Computed values

Formula; Symmetry; Functional; Vibrational entropy (50 K) [J/(mol K)]; Vibrational entropy (100 K) [J/(mol K)]; Vibrational entropy (200 K) [J/(mol K)]; Vibrational entropy (298 K) [J/(mol K)]; Vibrational entropy (600 K) [J/(mol K)]; Vibrational entropy (1000 K) [J/(mol K)]
Ca1 Mg2 Se3; Immm, orthorhombic; r²SCAN; 19.2; 69.0; 151.2; 206.4; 307.8; 384.0
La2 Sc1 Se6 Y1; P2_1/c, monoclinic; r2SCAN+rVV10; 56; 154; 298; 392; 562; 689